With optB86b-vdW, we obtain for an atomically thin sheet of 2H-WTe$_{2}$ (P6$_{3}$/mmc) (3 layers) a cleavage energy of 0.42 J/m².

Calculations on an atomically thin sheet of InSbTe$_{3}$ (C2/m) (1 layer) with PBE+D3(BJ) yield a cleavage energy of 0.44 J/m².

With rev-vdW-DF2, we obtain for an atomically thin sheet of trigonal FeGa$_{2}$S$_{4}$ (1 layer) a cleavage energy of 0.27 J/m².

Calculations on an atomically thin sheet of AlB$_{5}$N$_{6}$ (Cm) (2 layers) with rev-vdW-DF2 yield a cleavage energy of 0.60 J/m².

With PBE+D3(BJ), we obtain for an atomically thin sheet of NbSSe (R3m) (2 layers) a cleavage energy of 0.62 J/m².

Calculations on an atomically thin sheet of 1T-SnSSe (4 layers) with PET-OMat-S+D3(BJ) (machine-learned potential) yield a cleavage energy of 0.36 J/m².

With r2SCAN+rVV10, we obtain for an atomically thin sheet of Ge$_{2}$Bi$_{2}$Se$_{5}$ (P$\bar{3}$m1) (1 layer) a cleavage energy of 0.29 J/m².

Calculations on an atomically thin sheet of AlIn$_{3}$Se$_{4}$ (P1) (4 layers) with r2SCAN+D4 yield a cleavage energy of 0.31 J/m².

With revPBE+D3(BJ), we obtain for a sheet of SnGeS2Se2 (Cm) (2 layers) a cleavage energy of 0.64 J/m².

Calculations on an atomically thin sheet of InGaSSe (R3m) (2 layers) with r2SCAN+D3(BJ) yield a cleavage energy of 0.28 J/m².

With r2SCAN+D3(BJ), we obtain for an atomically thin sheet of Pt$_{2}$SSe$_{3}$ (Cm) (2 layers) a cleavage energy of 0.46 J/m².

With PBE+D3(BJ), we obtain for an atomically thin sheet of Bi$_{2}$Sb$_{4}$Se$_{2}$Te$_{7}$ (Cm) (1 layer) a cleavage energy of 0.43 J/m².